Computed values

r²SCAN+rVV10 run on YbGeTe3 (P-31m) finished: energy above hull = 62 meV/atom, cohesive energy = 3.50 eV/atom, states at Fermi level = 0.87 per eV per atom, unenhanced Sommerfeld coefficient = 10.20 mJ/(mol K²), density = 6.42 g/cm³, formation energy with spin-orbit coupling = -0.751 eV/atom
r²SCAN+rVV10 run on BaAuSb (P63/mmc) finished: energy above hull = 0.0 meV/atom, cohesive energy = 4.01 eV/atom, states at Fermi level = 0.03 per eV per atom, unenhanced Sommerfeld coefficient = 0.21 mJ/(mol K²), density = 8.23 g/cm³, formation energy with spin-orbit coupling = -1.062 eV/atom